First-principles data

C14H20BClFeOSn (P-1)
functional: r2SCAN+rVV10
dNN(H–C): 1.08 Å
dNN(B–O): 1.39 Å
nearest-neighbour C–C distance: 1.42 Å
dNN(Fe–C): 2.03 Å
dNN(Sn–C): 2.12 Å
dNN(Sn–Cl): 2.47 Å

TlCrMo2O8 (P-3m1)
functional: r2SCAN+U
dNN(Mo–O): 1.72 Å
dNN(Cr–O): 1.96 Å
dNN(Tl–O): 2.97 Å